Computed values

PET-MAD-S 1.6+D3(BJ) (machine-learned potential) run on PbHg3Te4 [P-43m, cubic] finished: volume of the unit cell (Z = 1) = 302.9 Å³
DFT (r2SCAN) run on Sc3Pd2Pt [P-3m1] finished: cell volume V = 213.5 Å³, number of atoms in the cell = 12
DFT-PBEsol run on Cd4SSeTe2 [Cm, monoclinic] finished: volume of the unit cell = 483.2 Å³, number of formula units Z = 2
DFT-PBEsol run on MgCdTe2 [P4/mmm, tetragonal] finished: unit cell volume = 106.1 Å³, number of formula units Z = 1, volume per atom = 26.53 Å³
DFT (r2SCAN) run on Sc2Ta3Ge4 [Pnma] finished: cell volume (Z = 4) = 627.5 Å³
r2SCAN+SOC run on W4Nb5 [P-3m1] finished: cell volume (9 atoms) = 152.5 Å³, volume per atom = 16.94 Å³
DFT (r2SCAN) run on YNiIr4 [P-6m2] finished: conventional cell volume (6 atoms) = 98.70 Å³
r2SCAN+U run on ilmenite-type manganese metagermanate finished: cell volume V (hexagonal axes, 30 atoms) = 314.1 Å³
MACE-MPA-0 (machine-learned potential) run on zirconium carbide [P6/mmm, hexagonal] finished: unit cell volume (Z = 3) = 82.65 Å³
DFT (r2SCAN) run on BaK2GeSSe3 [P1, triclinic] finished: volume of the conventional unit cell (8 atoms) = 241.3 Å³
DFT (r2SCAN) run on InBr3 [C2/m] finished: volume of the conventional unit cell = 529.4 Å³, number of atoms in the cell = 16, volume per atom = 33.09 Å³
DFT (r2SCAN) run on Lu2InS [R-3m, rhombohedral] finished: volume of the unit cell (hexagonal axes) = 275.5 Å³, number of atoms in the cell = 12
DFT (r2SCAN) run on Nb4Al [Fmmm, orthorhombic] finished: unit cell volume = 350.4 Å³, number of atoms in the cell = 20
DFT (r2SCAN) run on Bi5TiNbWO15 [Cc, monoclinic] finished: cell volume V (92 atoms) = 1249 Å³
WC run on LaZnSi [P-6m2, hexagonal] finished: volume of the conventional unit cell (3 atoms) = 65.43 Å³
DFT (r2SCAN) run on Dy2InSi2 [Pbam, orthorhombic] finished: unit cell volume = 435.0 Å³, number of atoms in the cell = 20
DFT (r2SCAN) run on ZrWC [P3m1, trigonal] finished: volume of the conventional unit cell (Z = 1) = 43.19 Å³
DFT (r2SCAN) run on KMg4(PO4)3 [Pnnm, orthorhombic] finished: volume of the conventional unit cell (80 atoms) = 963.2 Å³
DFT-PBEsol run on In3GaSb4 [Pmm2, orthorhombic] finished: unit cell volume = 264.7 Å³, number of formula units Z = 1, volume per atom = 33.09 Å³
PET-OMat-S+D3(BJ) (machine-learned potential) run on ZnTe [F-43m] finished: unit cell volume (8 atoms) = 225.6 Å³, volume per atom = 28.20 Å³
DFT (r2SCAN) run on Cs3GdLu2O6 [P63/mcm, hexagonal] finished: unit cell volume (24 atoms) = 434.6 Å³
r2SCAN+rVV10 run on K2(N3)Cl [R-3m, rhombohedral] finished: unit cell volume (hexagonal axes, 18 atoms) = 424.1 Å³
DFT-PBEsol run on α-silicon nitride finished: unit cell volume = 294.9 Å³, number of atoms in the cell = 28
r2SCAN+rVV10 run on Cs3Sm2TbTe6 [C2/m, monoclinic] finished: conventional cell volume (24 atoms) = 953.5 Å³
DFT (LDA) run on MoIr [P4/mmm, tetragonal] finished: unit cell volume = 28.59 Å³, number of formula units Z = 1
PET-MAD-S 1.6 (machine-learned potential) run on beta-copper(I) chloride finished: volume of the unit cell = 76.53 Å³, number of formula units Z = 2
DFT-PBE run on zincochromite (zinc chromite) finished: cell volume = 589.7 Å³, number of atoms in the cell = 56
DFT (r2SCAN) run on Nb2B2C [R-3m, rhombohedral] finished: volume of the conventional unit cell (hexagonal axes, Z = 6) = 300.9 Å³
WC run on Cd6SeTe5 [P-4m2] finished: cell volume (12 atoms) = 400.1 Å³
DFT-PBEsol run on ZnAlNO [Pca21, orthorhombic] finished: unit cell volume = 176.3 Å³, number of formula units Z = 4, volume per atom = 11.02 Å³
r2SCAN+rVV10 run on YMoBO6 [P21, monoclinic] finished: cell volume V (Z = 2) = 204.5 Å³
DFT-PBE run on TaTi2NbSi8 [Amm2, orthorhombic] finished: conventional cell volume = 353.9 Å³, number of formula units Z = 2